Computed values

Compound & Symmetry & System & Theory & Remark & Result \\
\hline
Ba7Al4Ge9 & Fmm2 & Hg substituting for Al (4-fold site), 1 in 8 & HSE06 & - & mean density of states in a window of roughly ±0.4 eV centred on E_F 0.262 states/eV per atom \\
Ni₆GeTe₂(100) surface & #107 & slab thickness = 5.5 Å & optPBE-vdW & - & mean density of states in a window of roughly ±0.2 eV centred on E_F 0.996 states/eV per atom \\
cesium sodium hexacyanocobaltate(III) (Cs₂NaCo(CN)₆) & #14 & - & r2SCAN & - & frequency of the highest phonon mode 2216 cm-1; average phonon frequency ⟨ω⟩ 501 cm-1; Θ_D from the first moment of the phonon DOS 962 K; largest phonon DOS gap 1588 cm-1; vibrational energy at 0 K 93.3 meV atom⁻¹; heat capacity per unit mass at constant volume and 298 K 0.584 J/g·K \\
LaZnSbO(102) surface & #129 & ZnO-terminated, with Sb beneath, from the bulk band edges & HSE06 & - & E_vac − E_CBM 3.23 eV \\
AgH2OCl & Pmma & -2% biaxial strain in the (001) plane & DD-r2SCANH & - & calculated lowest direct band-gap energy E_dir 4.311 eV; median energy of optical transitions 11.94 eV \\
Ba2TaAs3 & Cmcm & - & HSE06 & - & calculated bandgap energy 0.00 eV \\
MgSbSe₂Br & #12 & - & PBEsol & - & VRH shear modulus G 20.25 GPa; polycrystalline Young's modulus (Hill) 50.26 GPa; Hill-averaged Poisson ratio 0.241; aggregate compressional wave velocity V_P 3.438 km/s; polycrystalline shear wave velocity 2.008 km/s \\
cubic Pd₃Sn (110) on a monoclinic Ga₂O₃ (100) substrate & - & - & r2SCAN+rVV10 & this method failed a lab check: work of separation & ideal work of separation (W_sep) 1.11 J/m² \\
Cs₂TaBr₆ & #225 & - & r2SCAN & - & mean density of states in a window of roughly ±0.2 eV centred on E_F 1.167 states/eV per atom \\
AlGeSe & #166 & - & PET-OMat-S+D3(BJ) (machine-learned potential) & without LO-TO splitting & highest Γ-point phonon frequency 409 cm-1 \\
Mg₅Ag₄Al₄ & #87 & - & r2SCAN & - & electronic density of states at the Fermi level N(E_F) 0.32 per eV per atom \\
RbPtTeO₆ & #149 & - & HSE06 & - & calculated bandgap energy 1.14 eV \\
LiMn₃Te₄ & #221 & - & r2SCAN & - & highest magnetic moment on any atom 4.46 μ_B; magnetic polarization J 0.84 T; absolute DOS spin polarization at E_F 100 %; energy by which FM order is favored over the best competing order 12 meV per magnetic atom \\
AgCuMgSiTe₄ & #82 & - & r2SCAN+rVV10 & - & shear modulus μ 18 GPa; E 48 GPa \\
oP10-chromium tetraboride & - & dilute Cu impurity & r2SCAN & it replaces Cr; with a chemical potential of -1.36 eV for the replaced atom & solution energy relative to the elemental solute 2.77 eV \\
LaGa₂Al₂ & #139 & - & r2SCAN & - & La 5d partial density of states at the Fermi level per eV per La atom 0.70; La 4f partial density of states at the Fermi level per eV per La atom 0.16; Ga 4s partial density of states at the Fermi level per eV per Ga atom 0.11; Ga 4p partial density of states at the Fermi level per eV per Ga atom 0.31; Al 3p partial density of states at the Fermi level per eV per Al atom 0.16 \\
Mn₃B₄ & #71 & B(1s) photoemission peak, reference: ZrB2, in space group 191 & r2SCAN & - & binding energy with respect to E_F 187.71 eV; chemical shift of the core level -0.19 eV; initial-state contribution to the binding energy shift 0.01 eV; final-state contribution to the CLS -0.20 eV \\
Zr2MnNi2 & Immm & - & r2SCAN & - & ρλ along the worst axis 22.9 ×10⁻¹⁶ Ω m² \\
Rb2BaZn3F12 & R-3m & - & r2SCAN & - & fluorine 2p occupation number per atom 5.7; centre of gravity of the occupied F 2p states with respect to the Fermi energy -2.15 eV \\
amorphous In51Zn37Ga12 oxide & - & - & r2SCAN with HSE06's shift & a learned potential made the glass & RI at 633 nm 2.125 \\
L-Mg₂NF & - & - & r2SCAN & - & wavenumber ν̃ of the most intense IR line 553 cm-1; absolute infrared intensity of the most intense band 730 km/mol; total IR intensity 2202 km/mol; frequency of the highest polar LO mode 699 cm-1 \\
BiRhTe & P21/c & - & r2SCAN & - & avg. Im ε_inter for λ from 800 to 2500 nm 18 \\
LiCr₅Se₈ & #8 & - & r2SCAN & - & calculated min. direct gap 0.75 eV \\
NaGaUO5 & C2/c & - & r2SCAN & - & average Bader volume of Na 9.5 Å³; average Bader volume of Ga 9.1 Å³; average Bader volume of U 14.1 Å³; average Bader volume of O 16.8 Å³ \\
Mo₂Rh₅Pt & #38 & - & r2SCAN & - & electronic density of states at the Fermi level N(E_F) 0.83 per eV per atom \\
Tl₄YCl₇ & #12 & - & r2SCAN+rVV10 & - & average electron effective mass 0.83 m₀ \\
K₂Pa₂NpSe₆ & #12 & - & r2SCAN+rVV10 & - & ΔE_f -1.65 eV atom⁻¹ \\
C15 NdPt₂ (111) on a monoclinic Sc₂Si₂O₇ (110) substrate & - & - & r2SCAN+rVV10 & - & minimum distance across the interface d_min 2.25 angstrom; interfacial dipole -0.08 eV \\
Sr2MgAg7 & P-4m2 & - & r2SCAN & - & shear modulus μ 12.2 GPa; E 34.0 GPa; lateral contraction ratio ν 0.39; mass density 6.78 g/cm^3; bulk modulus B 51.5 GPa; universal anisotropy index (5G_V/G_R + K_V/K_R − 6) 1.3 \\
Cu2HfTe3 & P21/m & - & PBEsol & - & mass density 8.063 g/cm^3; average distance from each atom to its closest neighbor 2.585 angstrom; cell parameter a 6.512 angstrom; cell length b 3.973 angstrom; lattice parameter c 10.96 angstrom; lattice angle β of the conventional cell 90.82 deg \\
amorphous Si-Al-O-N (cation ratio Si:Al = 65:35, N/(N+O) = 0.22) & - & - & r2SCAN+rVV10 & a learned potential made the glass & minimum thermal conductivity at 300 K (Cahill-Pohl model) 1.3 W/(m K); κ_min (Cahill-Pohl, high-T limit) 1.7 W/(m K); longitudinal elastic wave speed 7.53 km/s; transverse speed of sound 4.40 km/s \\
rutile stannic oxide & #136 & Sn-site In neighboring Sn-site Nb (In_Sn–Nb_Sn) & PBE0 & - & (+/0) thermodynamic transition level above the valence band edge 0.62 eV \\